Calculated properties

Task: estimate the r2SCAN result for tetragonal ZnPb2SSe2 [I4mm].
Answer: conventional cell volume (12 atoms) 308.9 Å³

Task: estimate the MACE-MPA-0 (machine-learned potential) result for hexagonal ordered Sc0.625Al0.375N [P-6m2].
Answer: unit cell volume 195.2 Å³, number of atoms in the cell 16 and volume per atom 12.20 Å³

Task: estimate the r2SCAN+D3(BJ) result for orthorhombic PdRbKH2 [Cmcm].
Answer: unit cell volume 428.1 Å³ and number of atoms in the cell 20

Q: What does OFR2 give for tetragonal NbZrSb [I4/mmm]?
A: The cell volume V (12 atoms) is 249.6 Å³.

Task: estimate the PBEsol result for ZnCdTeSe [Pmm2].
Answer: cell volume V 113.9 Å³, number of formula units Z 1 and volume per atom 28.47 Å³

Q: What does r2SCAN give for Sr5MnO7 [P4/mmm]?
A: The cell volume V (13 atoms) is 193.8 Å³.

Task: estimate the HSE06 result for trigonal Ga2AlAg3S6 [P31c].
Answer: volume of the conventional unit cell 449.4 Å³ and number of atoms in the cell 24

Task: estimate the r2SCAN+D3(BJ)-ATM result for AlBNAs [P-6m2] (remark: doubtful: it relaxed to a cell whose proportions differ from the given one's by over 8%).
Answer: cell volume V 63.26 Å³ and number of formula units Z 1

Q: What does r2SCAN give for tetragonal ZnCs3F5 [I4/mcm]?
A: The volume of the conventional unit cell is 800.6 Å³ and the number of formula units Z is 4.

Task: estimate the PBEsol result for monoclinic Au3Li2F6 [C2/m] (remark: doubtful: it relaxed to a cell whose proportions differ from the given one's by over 8%).
Answer: cell volume V 279.2 Å³ and number of atoms in the cell 22

Q: What does PBEsol give for trigonal ordered In0.5Ga1.5BN3 [P3m1]?
A: The conventional cell volume (12 atoms) is 121.7 Å³.

Task: estimate the vdW-DF-cx result for tetragonal AlInO3 [I4/mcm].
Answer: unit cell volume 201.9 Å³, number of formula units Z 4 and volume per atom 10.09 Å³

Task: estimate the r2SCAN result for orthorhombic IrMgY [Pnma].
Answer: unit-cell volume (12 atoms) 245.3 Å³ and volume per atom 20.44 Å³

Task: estimate the SevenNet-0+D3(BJ) (machine-learned potential) result for tetragonal Al3GaN4 [I-42m].
Answer: unit cell volume 171.1 Å³, number of formula units Z 2 and volume per atom 10.69 Å³

Q: What does PET-OMat-S (machine-learned potential) give for trigonal Mg2HgSTe2 [P3m1]?
A: The unit-cell volume (6 atoms) is 187.3 Å³.

Q: What does MACE-MPA-0 (machine-learned potential) give for PbCsI2Br perovskite [P4/mmm]?
A: The volume of the conventional unit cell is 247.8 Å³ and the number of atoms in the cell is 5.

Q: What does SCAN give for dhcp aluminum [P63/mmc]?
A: The volume of the unit cell is 64.98 Å³, the number of atoms in the cell is 4 and the volume per atom is 16.24 Å³.

Q: What does r2SCAN give for tetragonal CuZr2 [I4/mmm]?
A: The volume of the unit cell (6 atoms) is 115.9 Å³.

Q: What does HSE06 give for hexagonal Y2CS [P63/mmc]?
A: The conventional cell volume (8 atoms) is 152.6 Å³.

Task: estimate the PBE result for rhombohedral Sc2MgO4 [R3m].
Answer: unit cell volume (hexagonal axes, Z = 3) 260.8 Å³

Task: estimate the r2SCAN+rVV10 result for orthorhombic VTi2SiP5 [P212121].
Answer: cell volume V 493.2 Å³ and number of formula units Z 4

Task: estimate the PBEsol result for GdIn2 [P6/mmm].
Answer: unit-cell volume 74.18 Å³ and number of atoms in the cell 3

Q: What does HSE06+D3(BJ) give for trigonal MoTaSSe3 [P3m1]?
A: The unit-cell volume (6 atoms) is 114.8 Å³.

Task: estimate the r2SCANh result for Ti3SiC2 [P63/mmc].
Answer: conventional cell volume (12 atoms) 142.8 Å³ and volume per atom 11.90 Å³